DFT (PBEsol) run on Ni₂AuCu₈, (001)-oriented film, approximately 11 Å thick, indexed in the ordered unit cell, with Li on the outermost Cu sites finished: mean nearest-neighbour distance = 2.454 angstrom, separation of the outermost nuclei along the surface normal = 10.94 angstrom, first-neighbor distance from a substitutional site to the film's host atoms = 2.639 angstrom
DFT (r2SCAN) run on SrZnSn₂(010) surface (space group P2₁/m), film 4.5 angstroms in thickness finished: mean nearest-neighbour distance = 2.825 angstrom, slab thickness d between the centres of the outermost atoms = 2.679 angstrom, minimum interatomic distance = 2.645 angstrom
hybrid DFT (HSE06) run on ScBiO4 (space group P2/c), (001) surface, 10.6 Å film finished: mean nearest-neighbour distance = 2.035 angstrom, slab thickness d between the centres of the outermost atoms = 9.769 angstrom, minimum interatomic distance = 1.983 angstrom
DFT (r2SCAN) run on WRu2Pt (space group Amm2), -3% biaxial strain in the (001) plane, other dimensions held finished: mean nearest-neighbour distance = 2.607 angstrom, distance from tungsten to the closest atom in its first coordination shell = 2.564 angstrom, longest W–neighbour distance in the first coordination sphere = 2.887 angstrom
DFT (r2SCAN) run on Cu₂MnGeS₄ (space group I4̄2m), +2% equibiaxial strain in (001), other strain components zero finished: mean nearest-neighbour distance = 2.306 angstrom, distance from copper to the closest atom in its first coordination shell = 2.324 angstrom, longest Cu–neighbour distance in the first coordination sphere = 2.324 angstrom
hybrid DFT (HSE06) run on ordered Mg₀.₂Cd₀.₈O (space group I4/m), +2% equibiaxial strain in (100), other strain components zero finished: mean nearest-neighbour distance = 2.242 angstrom, distance from oxygen to the closest atom in its first coordination shell = 2.168 angstrom, longest O–neighbour distance in the first coordination sphere = 2.524 angstrom
DFT (r2SCAN) run on Zn₃Al₂O₆ (space group R3m), at the lattice parameters of Zn₃Ga₂O₆ finished: mean nearest-neighbour distance = 1.953 angstrom, mean first-shell distance ⟨R⟩ for the Al site = 1.971 angstrom
DFT (r2SCAN) run on Y4Zn3Al (space group R-3m), (10-10) surface, 5.8 Å film finished: mean nearest-neighbour distance = 2.927 angstrom, slab thickness d between the centres of the outermost atoms = 4.286 angstrom, minimum interatomic distance = 2.833 angstrom